Simulation summary

compound  symmetry  system  method  remark  result
NaNi3O6  C2/m, No. 12  -  r2SCAN+U  -  other spins edge below the valence band top 0.87 eV; other spins edge above the conduction band bottom 0.28 eV
PdSn2Sr  Cmcm, No. 63  -  r2SCAN meta-GGA  -  interband ε2 (3 eV) 15; interband ε2 (5 eV) 5.2
CsTcO4  Pnma  electrons  HSE06 + SOC  The electrons are so heavy that they may hop rather than move in bands, which the calculation assumes  highest power factor over relaxation time (300 K) 7.2 ×10¹⁰ W/(m K² s); highest power factor over relaxation time (600 K) 9.9 ×10¹⁰ W/(m K² s); highest power factor over relaxation time (900 K) 8.7 ×10¹⁰ W/(m K² s)
NiPdY2  P21/m, No. 11  -  r2SCAN meta-GGA  -  plasma frequency 4.29 eV; rms Fermi velocity 4.69 ×10⁵ m/s; resistivity times mean free path 13.1 ×10⁻¹⁶ Ω m²; lowest plasma frequency 3.29 eV; highest plasma frequency 5.14 eV; resistivity times mean free path along best axis 9.30 ×10⁻¹⁶ Ω m²
NbP (001) covered by Ba2Nb5O9 (001)  -  -  r2SCAN+rVV10  -  shortest distance across 2.21 Å
Li2PtO3  C2/m  holes  HSE06 + SOC  -  Seebeck coefficient at 900 K (doping 1e+18 per cm³) 856 μV/K; Seebeck coefficient at 900 K (doping 1e+19 per cm³) 657 μV/K; Seebeck coefficient at 900 K (doping 1e+20 per cm³) 459 μV/K; Seebeck coefficient at 900 K (doping 1e+21 per cm³) 258 μV/K
nickel thiocyanate  C2/m, No. 12  -  r2SCAN+rVV10  -  electrons per atom (filled shells, Ni 3d) 8.4; band centre from the valence band top (filled shells, Ni 3d) -2.27 eV; electrons per atom (filled shells, C 2p) 2.1; band centre from the valence band top (filled shells, C 2p) -4.83 eV; electrons per atom (filled shells, N 2p) 3.7; band centre from the valence band top (filled shells, N 2p) -4.66 eV
As4Ga3Na3O12  I-43d, No. 220  -  r2SCAN meta-GGA  -  shear modulus 16 GPa; Young's modulus 44 GPa
Ge4HfMnNiZn2  Cm, No. 8  -  r2SCAN meta-GGA  the magnetic order is undecided  largest atomic moment 3.46 μB; magnetisation 0.24 T; size of the spin polarisation at Fermi level 16 %; lead of parallel spins over the best other order 1 meV per magnetic atom
MgPd6Pt2  P42/mnm, No. 136  -  r2SCAN meta-GGA  -  reflectance (450 nm) 63 %; reflectance (550 nm) 68 %; reflectance (633 nm) 71 %; reflectance (650 nm) 72 %
STe3Tl6  C2/m, No. 12  -  r2SCAN+rVV10  -  mean Bader charge (Tl) 0.42 e; mean Bader charge (Te) -0.52 e; mean Bader charge (S) -0.93 e
N2Ti3 (11-23) surface  R-3c, No. 167  -  r2SCAN+rVV10  -  surface energy 2.5 J/m2
lanthanum yttrium oxide  Ibca, No. 73  -  r2SCAN meta-GGA  -  vibrational free energy (50 K) 52 meV/atom; vibrational free energy (100 K) 51 meV/atom; vibrational free energy (200 K) 40 meV/atom; vibrational free energy (298 K) 20 meV/atom; vibrational free energy (600 K) -79 meV/atom; vibrational free energy (1000 K) -267 meV/atom
In2O5Ra2  Ima2, No. 46  Sn atom occupying an In lattice site (Sn_In), at (0, 0, 0.5) on Wyckoff site 4a, growth optimized to form this defect  r2SCAN with HSE06 band edges  -  formation energy with Fermi level at valence band top (charge +1) -1.33 eV; formation energy with Fermi level at valence band top (charge 0) 0.55 eV
a-SiO2-ZrO2-P2O5 (molar ratio 73.2:23.7:3.1)  -  -  r2SCAN+rVV10  a learned potential made the glass; the cells have voids  Cahill-Pohl minimum thermal conductivity at 300 K 0.93 W/(m K); Cahill-Pohl minimum thermal conductivity at high temperature 1.0 W/(m K); longitudinal speed of sound 5.09 km/s; transverse speed of sound 3.05 km/s
IrMgO6Sr3  R-3c, No. 167  temp. 600 K  r2SCAN meta-GGA  -  median free path (heat carriers) 7.2 nm; median speed (heat carriers) 2.9 km/s; median lifetime (heat carriers) 2.2 ps
MnNbNi2  P4/mmm, No. 123  -  r2SCAN meta-GGA  -  formation energy -0.2 eV/atom
Co2O9Sr3W  C2/m, No. 12  -  r2SCAN+U  -  calculated band gap 1.1 eV
Ag2In5La4  P2/m, No. 10  -  r2SCAN meta-GGA  -  magnetic moment 0.1 μB/atom
Cm2SiBr2  P-3m1, No. 164  -  HSE06 hybrid DFT  -  calculated gap of one spin 1.02 eV
CrTi4Zn3  P4/mmm, No. 123  -  r2SCAN meta-GGA  -  magnetic moment 0.0 μB/atom
Ba2InPbP  P21/m  -  r2SCAN+rVV10  -  field gradient Vzz (P) 5.13 ×10²¹ V/m²; field gradient's asymmetry (P) 0.59
AgHfPO5  C2/c  -  r2SCAN meta-GGA  -  mean electronic relative permittivity 3.536; long-wavelength refractive index (mean over directions) 1.881
CuCoAuSe3  C2/m  -  r2SCAN+rVV10  -  formation energy -0.1 eV/atom
AlBCu2Se4  I-4, No. 82  -  GGA-PBEsol  -  elastic Debye temperature 335.3 K
wurtzstannite Cu2GeHgS4  -  Hg-on-Cu antisite (Hg_Cu), in the growth limit that most favours this defect  r2SCAN with HSE06 band edges  further charges may be stable  formation energy with Fermi level in mid gap 0.43 eV
chalcopyrite silver aluminum sulfide  I-42d, No. 122  -  r2SCAN meta-GGA  -  highest phonon frequency 492 cm-1; highest longitudinal phonon frequency at gamma 492 cm-1; mean phonon frequency 230 cm-1; Debye temperature of the mean phonon frequency 442 K; widest phonon gap 40 cm-1; zero point energy 42.8 meV/atom
K2MnO8P2  P-3, No. 147  -  r2SCAN+U  -  effective density of valence states at 300 K 2.4e+21 per cm³; distance to the next valence band of its spin 0.00 eV; distance to the valence top of the other spin 0.03 eV
HfZrAl2  P4/mmm  -  r2SCAN meta-GGA  -  nearest neighbours (Hf–Al) 2.98 Å; nearest neighbours (Zr–Al) 2.98 Å
BaTe  P63/mmc  interstitial H, in the growth that favours it most  r2SCAN+rVV10 with HSE06 band edges  -  formation energy with Fermi level in mid gap 1.37 eV
Rh8Zn  I4/mmm, No. 139  -  r2SCAN meta-GGA  -  states at the Fermi level 1.25 per eV per atom
HfHg2I6K2  C2/m, No. 12  -  r2SCAN+rVV10  -  energy above hull 115 meV/atom; cohesive energy 2.70 eV/atom; density 5.16 g/cm³; formation energy with spin-orbit coupling -0.971 eV/atom